Computed values

| Crystal | Space group | Method | Result |
|---|---|---|---|
| WC-type TaN | - | DFT (PBE) | unit-cell volume 21.66 Å³; number of formula units Z 1 |
| Cs2AgNbSe4 | Fddd | r²SCAN+rVV10 | unit-cell volume 2187 Å³; number of atoms in the cell 64; volume per atom 34.17 Å³ |
| Ga3AlAsSbP2 | Pmm2 | AM05 | unit-cell volume 182.5 Å³; number of formula units Z 1; volume per atom 22.81 Å³ |
| LiPdSn4 | I4/mcm | r²SCAN+rVV10 | unit-cell volume (24 atoms) 518.4 Å³ |
| LaNiBi2 | P4/nmm | r²SCAN+rVV10 | unit-cell volume (8 atoms) 206.9 Å³; volume per atom 25.86 Å³ |
| MnAu3Al2 | Cmmm | r2SCAN meta-GGA | unit-cell volume (Z = 4) 387.4 Å³ |
| V8Re | I4/mmm | PET-OMat-S (machine-learned potential) | unit-cell volume (18 atoms) 244.2 Å³ |
| MnAs2O6 | P-31m | r2SCAN meta-GGA | unit-cell volume 93.96 Å³; number of atoms in the cell 9 |
| FeNiF6 | R-3 | MS-PBEl | unit-cell volume (hexagonal axes) 308.0 Å³; number of formula units Z 3; volume per atom 12.83 Å³ |
| YIn2GaBr6 | R3 | r²SCAN+rVV10 | unit-cell volume (hexagonal axes, Z = 3) 1027 Å³ |
| Er2(SeO3)3 | P-1 | r2SCAN meta-GGA | unit-cell volume 395.4 Å³; number of formula units Z 2 |
| BaSr3Hg4In4 | Pm | DFT (PBEsol) | unit-cell volume 342.5 Å³; number of atoms in the cell 12 |
| K2Si4S9 | P1 | r2SCAN meta-GGA | unit-cell volume (15 atoms) 358.1 Å³ |
| NaLiInGaS4 | C2 | PET-OMAD-S (machine-learned potential) | unit-cell volume 370.5 Å³; number of formula units Z 2 |
| YZr2Po3Te3 | P-31m | r²SCAN+rVV10 | unit-cell volume (Z = 2) 598.9 Å³; volume per atom 33.27 Å³ |
| Ni3AuZn2 | P4/mmm | r2SCAN meta-GGA | unit-cell volume 74.27 Å³; number of formula units Z 1 |